Computed values

Within r2SCAN meta-GGA, cubic Cr₆RuPd in Pm-3 is found to have a cell volume V (Z = 1) of 98.01 Å³ and a volume per atom of 12.25 Å³.
monoclinic Hf₄Zn₂Ga₅ in P2/m was studied in DFT (PBEsol), where its cell volume V (11 atoms) equals 186.6 Å³ and its volume per atom equals 16.97 Å³.
Within r2SCAN+D3, monoclinic BaTi₅O₁₁ in P2₁/c is found to have a cell volume V (68 atoms) of 797.6 Å³.
Within r2SCAN+rVV10, rhombohedral Na₂Sr₃LaCuZn₄Si₅ in R3m is found to have a cell volume V (hexagonal axes, 48 atoms) of 1076 Å³.
Within GAM, orthorhombic KCaHf₂O₆ in Cmmm is found to have a cell volume V (Z = 2) of 280.6 Å³.
Within HSE06 hybrid DFT, orthorhombic Ca₃PbSe₄ in Imma is found to have a cell volume V of 869.8 Å³ and a number of formula units Z of 4.
Within DFT (PBE), rhombohedral LiFeHf₂O₆ in R3 is found to have a cell volume V (hexagonal axes, 30 atoms) of 350.6 Å³.
Within PET-OMat-S (machine-learned potential), Hf2Zn2Sn in Cmmm is found to have a cell volume V of 188.0 Å³ and a number of atoms in the cell of 10.
orthorhombic PdSn₃ in Cmce was studied in PET-OMat-S (machine-learned potential), where its cell volume V equals 758.4 Å³, its number of atoms in the cell equals 32 and its volume per atom equals 23.70 Å³.
Within PET-OMat-S (machine-learned potential), monoclinic CrPd₂Au₆ in C2/m (remark: not the ground state) is found to have a cell volume V of 305.8 Å³ and a number of formula units Z of 2.
rhombohedral CaTiF₆ in R-3m was studied in r2SCAN meta-GGA, where its cell volume V (hexagonal axes) equals 288.4 Å³ and its number of atoms in the cell equals 24.
Within r2SCAN meta-GGA, orthorhombic Rb₅Tl₃O in Cmcm is found to have a cell volume V (Z = 8) of 2724 Å³.
Within r2SCAN+rVV10, triclinic C₂H₈AgN₂O₄Re in P-1 is found to have a cell volume V of 361.8 Å³, a number of atoms in the cell of 36 and a volume per atom of 10.05 Å³.
tetragonal BiCoO₃ was studied in r2SCAN+U, where its cell volume V equals 66.00 Å³ and its number of formula units Z equals 1.
Within DFT (PBEsol), orthorhombic Ca₂In in Cmc2₁ is found to have a cell volume V of 380.8 Å³, a number of formula units Z of 4 and a volume per atom of 31.73 Å³.
rock-salt AlP in Fm-3m was studied in r2SCAN meta-GGA, where its cell volume V (8 atoms) equals 128.2 Å³.
Within r2SCAN+rVV10, AlNbIrTe5 in P21/m is found to have a cell volume V (Z = 10) of 2215 Å³.
Within r2SCAN meta-GGA, Th3Si2 in P4/mbm is found to have a cell volume V of 257.2 Å³ and a number of formula units Z of 2.
monoclinic In₄AsPSb₂ in Pm was studied in PET-OMAD-S (machine-learned potential), where its cell volume V equals 243.3 Å³ and its number of formula units Z equals 1.
monoclinic FeCuSb₄ in P2/m was studied in r2SCAN meta-GGA, where its cell volume V equals 133.4 Å³ and its number of atoms in the cell equals 6.
hexagonal HfCu₂ in P6/mmm was studied in r2SCAN meta-GGA, where its cell volume V equals 44.41 Å³ and its number of formula units Z equals 1.
FeB-type MnB was studied in vdW-DF-cx, where its cell volume V equals 65.52 Å³ and its number of formula units Z equals 4.
cubic Ba₂InNbO₆ in Fm-3m was studied in HSE06 hybrid DFT, where its cell volume V (Z = 4) equals 568.4 Å³.
Within DFT (PBE), rhombohedral HfNb₂O₇ in R-3m is found to have a cell volume V (hexagonal axes) of 684.9 Å³, a number of atoms in the cell of 30 and a volume per atom of 22.83 Å³.
Within r2SCAN meta-GGA, LaCuO3 in Pm-3m is found to have a cell volume V (5 atoms) of 56.65 Å³.
Within r2SCAN meta-GGA, orthorhombic YPa₂O₆ in Immm is found to have a cell volume V of 236.9 Å³, a number of atoms in the cell of 18 and a volume per atom of 13.16 Å³.
monoclinic Sr₂Pb₄Te₅S in C2/m was studied in mBEEF, where its cell volume V equals 826.7 Å³ and its number of formula units Z equals 2.
Within r2SCAN+U, hexagonal RbLiFe₂O₄ in P-62c is found to have a cell volume V of 253.4 Å³ and a number of formula units Z of 2.
Within PET-OMat-S (machine-learned potential), tetragonal CuRhPt₄Al₆ in I4/mmm is found to have a cell volume V (Z = 2) of 348.1 Å³.
monoclinic Mg₃Fe₃O₈ in C2/m was studied in r2SCAN+U, where its cell volume V equals 291.5 Å³ and its number of atoms in the cell equals 28.
hexagonal TaB₂ was studied in DFT (PBEsol), where its cell volume V (Z = 1) equals 27.08 Å³.
Within DFT (PBEsol), monoclinic K₃Ag₂AuAs₂ in P2/c is found to have a cell volume V of 428.2 Å³ and a number of atoms in the cell of 16.